Calculated properties

formula & space group & functional & formation energy [eV per atom] \\
\hline
RbSrSb & P4/nmm & r²SCAN+rVV10 & -0.95 \\